DFT results

r²SCAN predicts that VMnAl (P4/nmm) has a V 3d partial density of states at the Fermi level per eV per V atom of 0.70, a Mn 3d partial density of states at the Fermi level per eV per Mn atom of 0.59 and an Al 3p partial density of states at the Fermi level per eV per Al atom of 0.24.

r²SCAN gives Ca₂Cu₃Zn (Fmmm) a Ca 3d partial density of states at the Fermi level per eV per Ca atom of 0.40, a Cu 3d partial density of states at the Fermi level per eV per Cu atom of 0.065 and a Zn 3d partial density of states at the Fermi level per eV per Zn atom of 0.006.